DFT results

- AcGeRuO6 (P-31c): r²SCAN formation energy relative to the convex hull 0.0 meV per atom, crystal binding energy relative to isolated atoms 5.58 eV/atom, ρ_calc 6.77 g/cc, formation energy E_f calculated with spin–orbit coupling (SOC) -2.159 eV/atom
- Tl4GeS4 (#9): r2SCAN+rVV10 formation energy relative to the convex hull 0.0 meV per atom, crystal binding energy relative to isolated atoms 3.36 eV/atom, ρ_calc 6.88 g/cc, formation energy E_f calculated with spin–orbit coupling (SOC) -0.435 eV/atom [measured: Tl4GeS4 (monoclinic): density = 6.83 g/cm³ (X-ray density)]
- PbCeAg2Cl8 (P2/m): r2SCAN+rVV10 formation energy relative to the convex hull 53 meV per atom, crystal binding energy relative to isolated atoms 3.52 eV/atom, ρ_calc 4.28 g/cc, formation energy E_f calculated with spin–orbit coupling (SOC) -1.476 eV/atom
- Ta3TeIBr6 (#156): r2SCAN+rVV10 formation energy relative to the convex hull 0.0 meV per atom, crystal binding energy relative to isolated atoms 4.36 eV/atom, ρ_calc 6.90 g/cc, formation energy E_f calculated with spin–orbit coupling (SOC) -0.906 eV/atom
- CsRbCdPb (#11): r²SCAN formation energy relative to the convex hull 0.0 meV per atom, crystal binding energy relative to isolated atoms 1.60 eV/atom, ρ_calc 4.91 g/cc, formation energy E_f calculated with spin–orbit coupling (SOC) -0.289 eV/atom
- TaO2(OH) (#1): r²SCAN formation energy relative to the convex hull 20 meV per atom, crystal binding energy relative to isolated atoms 6.22 eV/atom, ρ_calc 6.86 g/cc, formation energy E_f calculated with spin–orbit coupling (SOC) -2.454 eV/atom
- FrRbH2 (#123): r2SCAN+rVV10 formation energy relative to the convex hull 25 meV per atom, ρ_calc 4.27 g/cc, formation energy E_f calculated with spin–orbit coupling (SOC) -0.232 eV/atom
- AgCuCl6 (#2): r2SCAN+rVV10 formation energy relative to the convex hull 55 meV per atom, crystal binding energy relative to isolated atoms 2.41 eV/atom, ρ_calc 3.09 g/cc
- ZnMnO2 (#122): r2SCAN+U formation energy relative to the convex hull 15 meV per atom, ρ_calc 5.05 g/cc
- Cs2NbBr2Cl4 (#139): r2SCAN+rVV10 formation energy relative to the convex hull 0.0 meV per atom, crystal binding energy relative to isolated atoms 3.74 eV/atom, ρ_calc 3.89 g/cc
- Rb2Zn3PdF12 (#166): r²SCAN formation energy relative to the convex hull 50 meV per atom, crystal binding energy relative to isolated atoms 3.56 eV/atom, ρ_calc 4.13 g/cc
- TlHgMnCl5 (#15): r2SCAN+U+rVV10 formation energy relative to the convex hull 67 meV per atom, ρ_calc 4.75 g/cc, formation energy E_f calculated with spin–orbit coupling (SOC) -1.119 eV/atom
- NaAlSe2 (#15): r²SCAN formation energy relative to the convex hull 0.0 meV per atom, crystal binding energy relative to isolated atoms 3.66 eV/atom, ρ_calc 3.45 g/cc
- BaLaCoO4 (#19): r2SCAN+U formation energy relative to the convex hull 0.0 meV per atom, ρ_calc 6.25 g/cc
- Na3PdSc3O8 (R-3m): r²SCAN formation energy relative to the convex hull 9 meV per atom, crystal binding energy relative to isolated atoms 5.42 eV/atom, ρ_calc 3.98 g/cc
- SrPt(PO4)2 (#12): r²SCAN formation energy relative to the convex hull 0.0 meV per atom, crystal binding energy relative to isolated atoms 5.29 eV/atom, ρ_calc 5.14 g/cc, formation energy E_f calculated with spin–orbit coupling (SOC) -2.218 eV/atom